Simulation summary

DFT (r2SCAN) run on Zr4RhPd [P4/mmm] finished: spectral width of the indefinite-permittivity range = 0.00 eV, average interband ε₂ between 800 and 2500 nm = 39
DFT (r2SCAN) run on Ba6Mn5OS15 [C2221] finished: mean Bader atomic volume of barium = 25.8 Å^3, mean Bader atomic volume of manganese = 8.9 Å^3, mean Bader atomic volume of oxygen = 14.1 Å^3, mean Bader atomic volume of sulfur = 26.3 Å^3
DFT (r2SCAN) run on SnTaO3 [C2], T = 300 K finished: force from third-order IFCs as % of that from second-order IFCs at classical thermal displacements = 15, percentage contribution of four-phonon processes to the scattering of heat-carrying phonons = 13, percentage of κ_lat carried by phonon coherences = 7
DFT (r2SCAN) run on CuInW2O8 [C2/c] finished: C46 = -7.7 GPa